{"formula": "SrTa7O9", "sg": "P4/mmm", "xc": "DFT-PBEsol", "unit cell volume (17 atoms) [Å³]": 212.1, "volume per atom [Å³]": 12.48}
{"formula": "Cs₃TlCu₂Br₈", "sg": "#164", "xc": "r2SCAN+rVV10", "volume of the unit cell [Å³]": 496.3, "number of formula units Z": 1, "volume per atom [Å³]": 35.45}